Within r²SCAN+U, manganese(II) selenate (Pnma) (temp. 300 K) is found to have a frequency ω at which the normalized cumulative κ$_L$ of 100 nm grains reaches 50% of 64 1/cm and a frequency ω at which the normalized cumulative κ$_L$ of 100 nm grains reaches 90% of 225 1/cm.

Rh$_2$Sb (Pnma) was studied in r²SCAN, where its plasma frequency equals 2.5 eV, its root-mean-square Fermi velocity equals 0.26 ×10⁶ m/s, its logarithmic average phonon frequency ω$_{log}$ equals 13 meV, its α²F(ω)/ω-weighted RMS phonon energy equals 15 meV, its electron-phonon coupling constant λ times mean square phonon energy equals 82 meV² and its λ-weighted median phonon energy equals 14 meV.

Within r²SCAN, LaNi$_2$GaAs (P4/nmm) is found to have a plasma frequency ω$_p$ of 4.18 eV, a √⟨v_F²⟩ of 4.58 ×10⁵ m/s, a ρ·λ of 13.4 ×10⁻¹⁶ Ω m², a lowest Drude plasma frequency of 3.39 eV, a Drude plasma energy (maximum over directions) of 4.52 eV and a resistivity–mean free path product along the best axis of 11.5 ×10⁻¹⁶ Ω m².

Within r²SCAN, GdYAg$_2$Se$_4$ (Cmm2) is found to have a magnetic moment per atom of 0.00 μB/atom.

Within HSE, Rb$_2$GdYO$_4$ (P$\bar{3}$m1) is found to have a calculated lowest direct bandgap of 5.20 eV.

Rb3KAu2Bi2 (Pm) was studied in r²SCAN+rVV10, where its calculated E$_g$ equals 1.24 eV.

Ba2SmCu3O7 (Pmmm) was studied in r²SCAN, where its V$_{zz}$(Ba) equals -10.3 ×10²¹ V/m², its asymmetry parameter η of the Ba EFG tensor equals 0.89, its Ba NQCC (absolute value) equals 58.7 MHz and its highest NQR transition frequency for Ba equals 33.0 MHz.

Within r²SCAN+rVV10, K$_2$Li$_2$ThTe$_4$ (C2/m) is found to have an electron DOS mass m$_{de}$ of 1.7 m_0, an effective density of states at the conduction band edge at 300 K of 5.5e+19 per cm³, an energy separation between the two lowest conduction bands of 0.87 eV, a hole mass of 1.0 m_0, a density-of-states mass m$_d$* for holes of 2.9 m_0 and an effective density of states for holes at T = 300 K of 1.3e+20 per cm³.

Ba$_7$InBi$_2$O$_2$ (I4/mmm) was studied in r²SCAN+rVV10, where its formation enthalpy equals -1.59 eV/atom.

Within r²SCAN+rVV10 with HSE06 band edges, Pmc21 AlInN2(100) [wurtzite (11-20)] on R-3m B6P(0001), fit 2 is found to have a VBO (film − the substrate) of -0.771 eV and a CBO (film − the substrate) of -1.46 eV.

Within r²SCAN+rVV10 shifted to the HSE06 gap, Li$_3$Nd$_2$SmTe$_6$ (C2/m) is found to have an index of refraction at 589 nm for light polarized perpendicular to the ab-plane of 3.12, a refractive index n along [010] at λ = 589 nm of 3.35 and a n (E ∥ a, λ = 589 nm) of 3.35.

BaSnP2Se8 (P-3) was studied in r²SCAN+rVV10, where its mean Bader charge on barium atoms equals 1.53 e, its mean Bader charge on tin atoms equals 1.30 e, its mean Bader charge on phosphorus atoms equals 0.52 e and its mean Bader charge on selenium atoms equals -0.48 e.

Within r²SCAN+SOC, hole-type charge carriers in AgAlSiS$_4$ (I$\bar{4}$) is found to have a thermoelectric power at 600 K and a carrier density of 1e+18 cm⁻³ of 791 μV K⁻¹, a thermoelectric power at 600 K and a carrier density of 1e+19 cm⁻³ of 592 μV K⁻¹, a thermoelectric power at 600 K and a carrier density of 1e+20 cm⁻³ of 395 μV K⁻¹ and a thermoelectric power at 600 K and a carrier density of 1e+21 cm⁻³ of 199 μV K⁻¹.

Within r²SCAN, La$_2$ZnAl$_3$ (P6$_3$/mmc) is found to have a (ρλ)_max (worst transport axis) of 28.7 ×10⁻¹⁶ Ω m².

HoIrGe (Pnma) was studied in r²SCAN, where its V$_{zz}$(Ge) equals 4.36 ×10²¹ V/m², its asymmetry parameter η of the Ge EFG tensor equals 0.51, its Ge NQCC (absolute value) equals 20.7 MHz and its highest NQR transition frequency for Ge equals 3.37 MHz.

Within r²SCAN, YNi$_2$Sn$_2$ (I4/mmm) is found to have a mean Bader charge on yttrium atoms of 1.73 e, a mean Bader charge on nickel atoms of -0.52 e and a mean Bader charge on tin atoms of -0.34 e.